{"compound": "GePSeS2", "space_group": "No. 14", "method": "r2SCAN+D4", "unit cell volume (Z = 4) [Å³]": 470.8, "volume per atom [Å³]": 23.54}
{"compound": "Sr2Nb2O5", "space_group": "No. 123", "method": "r2SCAN meta-GGA", "cell volume (Z = 1) [Å³]": 130.9}
{"compound": "Pt4B", "space_group": "R-3m", "method": "PET-OMAD-S (machine-learned potential)", "unit cell volume (hexagonal axes) [Å³]": 415.5, "number of atoms in the cell": 30}
{"compound": "GeZrSnO6", "space_group": "No. 8", "method": "SevenNet-0+D3(BJ) (machine-learned potential)", "cell volume V [Å³]": 222.8, "number of atoms in the cell": 18}